Calculated properties

Cd₂Zn₃S₂Se₃ (space group Imm2, orthorhombic) | MACE-MPA-0 (machine-learned potential) | unit cell volume 491.3 Å³ | number of atoms in the cell 20 | volume per atom 24.57 Å³
AlB2-type MgB₂ (space group P6/mmm, hexagonal) | CHGNet 0.3.0 (machine-learned potential) | unit cell volume 28.83 Å³ | number of atoms in the cell 3
CeSmSi (space group I4/mmm, tetragonal) | r2SCAN+rVV10 | unit cell volume 301.4 Å³ | number of formula units Z 4
CsCl-type FeAl | MACE-MPA-0 (a learned potential that was trained on PBE), at its own relaxed structure and not DFT's | unit cell volume 23.34 Å³ | number of atoms in the cell 2
FeAsP (space group P2/m, monoclinic) | SevenNet-l3i5 (machine-learned potential) | unit cell volume 83.82 Å³ | number of atoms in the cell 6
β-quartz SiO₂ | PET-OMat-S (machine-learned potential) | unit cell volume 126.2 Å³ | number of formula units Z 3
Mg6S2Se3Te (space group P3m1) | PET-OMAD-S+D3(BJ) (machine-learned potential) | unit cell volume (Z = 1) 301.1 Å³
GaAl₂P₂As (space group I4̄m2, tetragonal) | PBEsol | unit cell volume (12 atoms) 253.1 Å³
ScGe₂NbO₈ (space group I4̄m2, tetragonal) | PBEsol | unit cell volume (Z = 2) 268.2 Å³
RbKZnSe (space group F4̄3m, cubic) | AM05+U | unit cell volume (16 atoms) 522.3 Å³ | volume per atom 32.64 Å³
RuB2-type OsB₂ | rVV10 | unit cell volume 56.40 Å³ | number of formula units Z 2 | volume per atom 9.400 Å³
Ca₂Zr₃O₈ (space group P1̄, triclinic) | HSE06 | unit cell volume 350.7 Å³ | number of atoms in the cell 26
Ca₂Pt₃AuZn₄ (space group P4̄m2, tetragonal) | r2SCAN | unit cell volume (10 atoms) 185.6 Å³
rock salt PbTe | PBEsol | unit cell volume (8 atoms) 267.4 Å³
Sn₃Cd₃Se₅Te (space group P3m1, trigonal) | MACE-MPA-0 (machine-learned potential) | unit cell volume (12 atoms) 318.2 Å³
VCoNiSi₃ (space group R3m, rhombohedral) | PET-OMat-S (machine-learned potential) | unit cell volume (hexagonal axes) 475.2 Å³ | number of formula units Z 6
V₆PdSi (space group Pm3̄, cubic) | PET-OMAD-S (machine-learned potential) | unit cell volume (Z = 1) 103.5 Å³
Ca₄NSbBr₂ (space group I4̄m2, tetragonal) | PET-OMAD-S (machine-learned potential) | unit cell volume 411.5 Å³ | number of formula units Z 2
BaIn₆ (space group Cmmm, orthorhombic) | PBEsol | unit cell volume (Z = 2) 404.0 Å³
CuYIn (space group P6₃/mmc, hexagonal) | OFR2 | unit cell volume 126.1 Å³ | number of atoms in the cell 6
GaAlNP (space group P6̄m2, hexagonal) | RPBE | unit cell volume 64.30 Å³ | number of formula units Z 1
AgAl3 (space group Pmmn) | PBEsol | unit cell volume 129.4 Å³ | number of formula units Z 2 | volume per atom 16.17 Å³
La₂YAlO₆ (space group I4/m, tetragonal) | r2SCAN | unit cell volume (Z = 2) 258.9 Å³
Zn₅S₄Se (space group R3m, rhombohedral) | PBEsol+U | unit cell volume (hexagonal axes, 30 atoms) 581.4 Å³ | volume per atom 19.38 Å³